Simulation summary

orthorhombic Nb3WMo2 [Cmmm], neutral missing Nb atom (VNb) (next to 4 Nb and 4 W), 24-atom cell / r2SCAN / mean radial shift ⟨Δr⟩ of the defect's first neighbours (negative if inward): -0.053 Å / maximum atomic displacement in the host lattice: 0.076 Å